{"formula": "C21H12OS2", "sg": "P2/c", "xc": "r2SCAN+rVV10", "volume of the unit cell [Å³]": 731.0, "number of atoms in the cell": 72}
{"formula": "CaCu2S2", "sg": "P-3m1", "xc": "hybrid DFT (HSE06)", "unit cell volume (Z = 1) [Å³]": 87.35}
{"formula": "Ca3Be4Zn2As6", "sg": "C2/c", "xc": "r2SCAN+rVV10", "unit cell volume [Å³]": 1110, "number of atoms in the cell": 60, "volume per atom [Å³]": 18.50}
{"formula": "YLaN2", "sg": "P4/mmm", "xc": "DFT (LDA)", "conventional cell volume (Z = 1) [Å³]": 63.69}